{"formula": "BeHg3Te3S", "sg": "R3m", "xc": "GGA-PBEsol", "conventional cell volume (hexagonal axes, Z = 3) [Å³]": 684.1}
{"formula": "In6NP5", "sg": "Pmm2", "xc": "LDA", "conventional cell volume [Å³]": 276.4, "number of atoms in the cell": 12}
{"formula": "Ta4AlPb", "sg": "I422", "xc": "LDA", "conventional cell volume (Z = 2) [Å³]": 215.8}
{"formula": "PbSi3O8", "sg": "Immm", "xc": "r²SCAN", "conventional cell volume [Å³]": 222.7, "number of formula units Z": 2, "volume per atom [Å³]": 9.280}
{"formula": "L12 trinickel silicide", "xc": "r²SCAN", "conventional cell volume [Å³]": 41.58, "number of atoms in the cell": 4, "volume per atom [Å³]": 10.40}
{"formula": "Y3Pd8Sb4", "sg": "Fm-3m", "xc": "r²SCAN", "conventional cell volume [Å³]": 2296, "number of atoms in the cell": 120, "volume per atom [Å³]": 19.13}
{"formula": "Sr2FeTiO6", "sg": "Fm-3m", "xc": "r²SCAN+U", "conventional cell volume (Z = 4) [Å³]": 469.2, "volume per atom [Å³]": 11.73}
{"formula": "chalcopyrite-type BeSiP2", "xc": "r²SCAN", "conventional cell volume [Å³]": 267.2, "number of atoms in the cell": 16}